DFT results

Task: estimate the r²SCAN result for hexagonal MnTa2V3 [P63/mmc] (remark: metallic, and in good metals electrons carry most of the heat).
Answer: bulk over shear modulus 2.40, longitudinal sound speed 5.70 km/s, transverse sound speed 2.95 km/s, mean sound speed 3.30 km/s, Debye temperature 404 K and minimum lattice thermal conductivity 1.1 W/(m K)

Task: estimate the r²SCAN result for trigonal CaO6RuZr [P-31c].
Answer: bulk over shear modulus 2.18, longitudinal sound speed 6.12 km/s, transverse sound speed 3.27 km/s, mean sound speed 3.65 km/s, Debye temperature 460 K and minimum lattice thermal conductivity 1.3 W/(m K)

Task: estimate the r²SCAN result for Co3Sn2 [R-3m] (remark: metallic, and in good metals electrons carry most of the heat).
Answer: bulk over shear modulus 1.85, longitudinal sound speed 4.70 km/s, transverse sound speed 2.63 km/s, mean sound speed 2.93 km/s, Debye temperature 348 K and minimum lattice thermal conductivity 0.88 W/(m K)

Task: estimate the r²SCAN result for tetragonal Al2B8Ba4Cl3NaO18 [P42nm].
Answer: bulk over shear modulus 1.67, longitudinal sound speed 5.53 km/s, transverse sound speed 3.19 km/s, mean sound speed 3.55 km/s, Debye temperature 438 K and minimum lattice thermal conductivity 1.1 W/(m K)

Q: What does r2SCAN+rVV10 give for CaLaAsSe [R3m]?
A: The bulk over shear modulus is 1.56, the longitudinal sound speed is 4.68 km/s, the transverse sound speed is 2.75 km/s, the mean sound speed is 3.05 km/s, the Debye temperature is 299 K and the minimum lattice thermal conductivity is 0.61 W/(m K).

Q: What does r²SCAN give for tetragonal BaO4RuSr [I4mm] (remark: metallic, and in good metals electrons carry most of the heat)?
A: The bulk over shear modulus is 1.96, the longitudinal sound speed is 5.90 km/s, the transverse sound speed is 3.25 km/s, the mean sound speed is 3.62 km/s, the Debye temperature is 442 K and the minimum lattice thermal conductivity is 1.2 W/(m K).

Q: What does r2SCAN+U give for monoclinic O9Ti4V2 [Cc]?
A: The bulk over shear modulus is 2.46, the longitudinal sound speed is 8.14 km/s, the transverse sound speed is 4.18 km/s, the mean sound speed is 4.68 km/s, the Debye temperature is 635 K and the minimum lattice thermal conductivity is 1.9 W/(m K).

Q: What does r²SCAN give for orthorhombic Al4CuMn3 [Pmmm] (remark: metallic, and in good metals electrons carry most of the heat)?
A: The bulk over shear modulus is 1.35, the longitudinal sound speed is 6.21 km/s, the transverse sound speed is 3.79 km/s, the mean sound speed is 4.19 km/s, the Debye temperature is 524 K and the minimum lattice thermal conductivity is 1.4 W/(m K).

Task: estimate the r2SCAN+rVV10 result for monoclinic Br9Nb3Tl2 [C2/m].
Answer: bulk over shear modulus 3.03, longitudinal sound speed 2.30 km/s, transverse sound speed 1.10 km/s, mean sound speed 1.24 km/s, Debye temperature 121 K and minimum lattice thermal conductivity 0.27 W/(m K)

Q: What does r2SCAN+U give for EuNiF5 [C2/c]?
A: The bulk over shear modulus is 2.36, the longitudinal sound speed is 5.05 km/s, the transverse sound speed is 2.63 km/s, the mean sound speed is 2.94 km/s, the Debye temperature is 357 K and the minimum lattice thermal conductivity is 0.95 W/(m K).

Task: estimate the r2SCAN+rVV10 result for monoclinic C4H4O4Pb [P21/c].
Answer: bulk over shear modulus 2.37, longitudinal sound speed 3.10 km/s, transverse sound speed 1.61 km/s, mean sound speed 1.80 km/s, Debye temperature 246 K and minimum lattice thermal conductivity 0.74 W/(m K)

Task: estimate the r²SCAN result for CdGa4P4S [R3m].
Answer: bulk over shear modulus 1.76, longitudinal sound speed 5.77 km/s, transverse sound speed 3.28 km/s, mean sound speed 3.65 km/s, Debye temperature 393 K and minimum lattice thermal conductivity 0.90 W/(m K)